- GaBAs2 (space group P-4m2, no. 115): DFT-PBEsol volume of the unit cell (4 atoms) 71.33 Å³, volume per atom 17.83 Å³
- La3AgGeS7 (space group P63): DFT (r2SCAN) volume of the conventional unit cell 561.4 Å³, number of formula units Z 2
- GaHf23N12 (space group Pmm2, no. 25): DFT-PBEsol unit cell volume (36 atoms) 542.2 Å³, volume per atom 15.06 Å³
- ordered Zn0.2Cd0.8S0.4Se0.6 (space group R3m, no. 160): DFT (LDA) conventional cell volume (hexagonal axes, 30 atoms) 751.2 Å³
- YSc2In3Te6 (space group C2/m, no. 12): MACE-MPA-0 (machine-learned potential) conventional cell volume 775.4 Å³, number of atoms in the cell 24
- Si5C4Ge (space group Imm2): DFT (r2SCAN) cell volume V 238.4 Å³, number of formula units Z 2, volume per atom 11.92 Å³
- ordered Na0.5Li2.5Sb (space group R3m, no. 160): DFT (r2SCAN) cell volume V (hexagonal axes) 464.9 Å³, number of atoms in the cell 24
- Mg3GaP (space group Pm-3m, no. 221): DFT-PBE unit cell volume 117.9 Å³, number of atoms in the cell 5
- Ba2PdGe (space group R3m, no. 160): r2SCAN+rVV10 cell volume (hexagonal axes) 461.5 Å³, number of atoms in the cell 12
- Zn7Be5Si6O24 (space group P1, no. 1): hybrid DFT (HSE06) conventional cell volume (Z = 1) 452.8 Å³
- Ti2N2S (space group Cmc21): DFT (r2SCAN) unit-cell volume (Z = 4) 360.9 Å³
- Sc2OI3 (space group C2/m, no. 12): r2SCAN+rVV10 cell volume V (24 atoms) 693.6 Å³
- PbTi2SnO6 (space group P4/mmm): MACE-MPA-0 (machine-learned potential) unit cell volume 124.1 Å³, number of atoms in the cell 10
- ordered AlP0.875As0.125 (space group R3m, no. 160): DFT (LDA) conventional cell volume (hexagonal axes, 48 atoms) 973.4 Å³, volume per atom 20.28 Å³
- LiEuSb (space group Pnma): DFT-PBE unit cell volume 310.4 Å³, number of atoms in the cell 12, volume per atom 25.87 Å³
- B2 MnZn: DFT (LDA) unit cell volume (2 atoms) 24.22 Å³, volume per atom 12.11 Å³
- Sn(OH)F (space group P212121, no. 19): r2SCAN+rVV10 volume of the unit cell (16 atoms) 221.3 Å³
- TaW5Nb2 (space group I4/mmm, no. 139): DFT (r2SCAN) volume of the unit cell 264.7 Å³, number of formula units Z 2, volume per atom 16.54 Å³
- NaSbF6 (space group P312, no. 149): DFT (r2SCAN) cell volume V 116.6 Å³, number of formula units Z 1
- Nb2CdCl6 (space group C2/m): HSE06+D3(BJ) cell volume 369.6 Å³, number of formula units Z 2
- RbSeO4 (space group P-1, no. 2): MACE-MPA-0 (machine-learned potential) cell volume 237.1 Å³, number of atoms in the cell 12, volume per atom 19.76 Å³
- Hf2Zr2VN5 (space group C2/m, no. 12): PET-OMat-S (machine-learned potential) volume of the conventional unit cell (20 atoms) 228.3 Å³
- Y10CuAu (space group I4/mmm, no. 139): DFT-PBEsol volume of the unit cell 669.4 Å³, number of atoms in the cell 24
- 1T-HfSe2: r2SCAN+rVV10 unit-cell volume 75.65 Å³, number of atoms in the cell 3